[DFT-r2SCAN] Ba4CaZn5 [P4/mmm]: width of the photon-energy range with hyperbolic dispersion = 0.00 eV, average imaginary part of the interband relative permittivity (800–2500 nm) = 26